Calculated properties

FeTa2VO8 (space group Imm2) / r2SCAN+U / net magnetic moment μ: 0.25 μB per atom
TlAsO2 (space group C2/c) / r2SCAN+rVV10 / net magnetic moment μ: 0.00 μB per atom
KPrTe4 (space group P4/nbm, #125) / r2SCAN (remark: 4f moments left out) / net magnetic moment μ: 0.00 μB per atom
PbNi(CN)4 (space group P2/c, #13) / r2SCAN+rVV10 / net magnetic moment μ: 0.00 μB per atom